First-principles data

According to r²SCAN+rVV10 with HSE06 band edges, the 2D heterostructure MoₓW₁₋ₓTe₂ (x = 0.75)/WS₂ (remark: this method failed a lab check: barrier for holes) has a valence-band offset (WS₂ minus Mo₀.₇₅W₀.₂₅Te₂) of -0.845 eV.

According to r²SCAN+rVV10 with HSE06 band edges, PtSTe on MoS2 (remark: this method failed a lab check: barrier for holes) has a valence-band offset (MoS₂ minus PtSTe) of -1.134 eV.

According to r²SCAN+rVV10 with HSE06 band edges, LaOBr on Bi2Se3 (remark: this method failed a lab check: barrier for holes) has a valence-band offset (Bi₂Se₃ minus LaOBr) of 1.60 eV.